Calculated properties

| compound | space group | case | functional | remark | result |
|---|---|---|---|---|---|
| rhombohedral Ba2CuO2F | R-3m, rhombohedral | - | DFT-r2SCAN | without LO-TO splitting | highest Γ-point phonon frequency 641 cm^-1 |
| PtS1.514Se0.486 | P-3m1, trigonal | configurationally random alloy | r²SCAN+rVV10 | - | enthalpy of formation -0.44 eV per atom |
| orthorhombic IrAl5 | Pmmm, orthorhombic | +0.8% (010) biaxial strain | HISS | - | frequency of the lowest Γ-point optical mode (negative values denote imaginary frequencies) 113.6 cm^-1 |
| tetragonal Cd2SbBr | I-42d, tetragonal | - | r²SCAN+rVV10 shifted to the HSE06 gap | - | calculated excess of the optical onset over the energy gap 0.13 eV; direct absorption onset at α = 10 μm⁻¹ 2.42 eV; absorption coefficient at 589 nm from direct transitions 6.9 per μm; ideal solar cell efficiency for a 0.5 μm thick absorber with direct absorption only 29.1 % |
| monoclinic Ba4B8TeO19 | Cc, monoclinic | - | r²SCAN shifted to the HSE06 gap | - | direct absorption onset at α = 1 μm⁻¹ 5.83 eV; calculated excess of the optical onset over the energy gap 0.18 eV; direct absorption onset at α = 10 μm⁻¹ 6.56 eV; absorption coefficient at 589 nm from direct transitions 0.00 per μm; ideal solar cell efficiency for a 0.5 μm thick absorber with direct absorption only 0.0 % |
| orthorhombic Mg2ZnS3 | Cmc21, orthorhombic | temperature: 300 | r²SCAN+rVV10 | - | highest principal lattice thermal conductivity (LTC) at 300 K from an r2SCAN phonon BTE calculation 15.59 W/(m K); average lattice thermal conductivity κL at 300 K without isotope scattering (Boltzmann transport equation, r2SCAN) 14.41 W/(m K); four-phonon contribution to the total scattering rate of heat-carrying phonons at 300 K (BTE, r2SCAN) 9.8 %; κ-weighted median phonon MFP (r2SCAN, BTE, 300 K) 97.2 nm; aa component of the lattice thermal conductivity tensor at 300 K (BTE with r2SCAN force constants) 12.45 W/(m K); b-axis lattice thermal conductivity at 300 K from the Boltzmann transport equation with r2SCAN 13.46 W/(m K) |
| Pm-3m HoMg (100) contact on Pnna GeAsSe (001) | - | - | r²SCAN+rVV10 with HSE06 band edges | this method failed a lab check: a barrier's change between two metals on one substrate; 4f levels left out | n-type SBH 1.53 eV; p-type SBH 0.75 eV |
| orthorhombic Cu3Au4Ga | Cmmm, orthorhombic | - | DFT-r2SCAN | - | unscreened intraband plasma energy 6.20 eV; lowest bare plasma energy over all polarisations 5.40 eV; −ε1/ε2 at 633 nm 0.91; solar absorptivity of the opaque material 26 %; visible transmittance T_vis at a film thickness of 10 nm 29 %; hyperbolic bandwidth 0.00 eV |